DFT results

formula; space group; theory; result
La2O3; No. 132; PET-MAD-S 1.6+D3(BJ) (machine-learned potential); "cell volume V 184.1 Å³; number of atoms in the cell 10"
Zr3Cu2AuAl3; P-62m; SCAN; "cell volume V 152.6 Å³; number of formula units Z 1; volume per atom 16.95 Å³"
TaAl2; No. 62; GGA-PBEsol; "cell volume V (Z = 4) 190.7 Å³; volume per atom 15.90 Å³"
HgGa4P4Te; No. 160; MS0; "cell volume V (hexagonal axes) 678.9 Å³; number of formula units Z 3; volume per atom 22.63 Å³"
Pt9Al2Ge; P-3m1; r²SCAN; "cell volume V 178.5 Å³; number of atoms in the cell 12; volume per atom 14.88 Å³"
TlScS2; P63/mmc; r²SCAN+rVV10; cell volume V (8 atoms) 182.4 Å³
HgI; No. 225; rev-vdW-DF2; "cell volume V 269.1 Å³; number of atoms in the cell 8"
YbPdAu4; No. 216; r²SCAN+SOC; "cell volume V 454.9 Å³; number of atoms in the cell 24"